DFT results

ScSeCl (Pmmn), sheet, 1 layer / r2SCAN+D3(BJ) / calculated smallest direct gap 1.893 eV
TaNb3Co12 (Im-3m, cubic) / MACE-MPA-0 (machine-learned potential) / formation energy -0.17 eV/atom
LiBaBS3 (P21/c, monoclinic), n-type carriers / HSE06+SOC / highest power factor over relaxation time (300 K) 3.6 ×10¹⁰ W/(m K² s) / highest power factor over relaxation time (600 K) 9.4 ×10¹⁰ W/(m K² s) / highest power factor over relaxation time (900 K) 16 ×10¹⁰ W/(m K² s)
PrP3O9 (C2221, orthorhombic) / r2SCAN (remark: signs depend on the cell's orientation) / ions' part of the Pockels coefficient (r63) -0.82 pm/V / ions' part of the Pockels coefficient (r41) -0.26 pm/V / ions' part of the Pockels coefficient (r52) -0.08 pm/V
CuBe4O5 (P42/mmc, tetragonal) / r2SCAN+U / largest atomic moment 0.66 μB / magnetisation 0.00 T / lead of parallel spins over the best other order -3 meV per magnetic atom
TaCo5Ga4 (P4/mmm, tetragonal) / r2SCAN / resistivity times mean free path along worst axis 36.2 ×10⁻¹⁶ Ω m²
Ta4C3 (R3m) / r2SCAN / density 14.67 g/cm³ / energy above competing phases 59 meV/atom / cohesive energy 8.42 eV/atom / states at Fermi level 0.19 per eV per atom
U2Os3Si (P63/mmc), (11-22) surface / r2SCAN / work function 3.90 eV
Cu2PdSnSe4 (I-42m, tetragonal) / r2SCAN / formation energy -0.27 eV/atom
Mg3SSe2 (Immm, orthorhombic), +2% biaxial strain parallel to (001), zero out-of-plane strain / WC / calculated band gap 1.96 eV
ZrTa2Rh9 (P-3m1, trigonal), uniaxial strain ε = +2% along [11-20] / r2SCAN / lowest optical phonon at the zone centre (negative if imaginary) 90.70 cm⁻¹
MgPd2As (Fm-3m) / LDA / lowest optical phonon at the zone centre (negative if imaginary) 96.66 cm⁻¹